DFT (r2SCAN) run on MgZrNi2Bi2 (I-42d, tetragonal) finished: electron effective mass = 0.77 m_e
r²SCAN + SOC run on MgZnTe2 (R3m, rhombohedral), conduction electrons finished: highest power factor over relaxation time (with a coefficient of at least 100 microvolt per K, 600 K) = 4.4 ×10¹⁰ W/(m K² s), highest power factor over relaxation time (with a coefficient of at least 100 microvolt per K, 900 K) = 10 ×10¹⁰ W/(m K² s)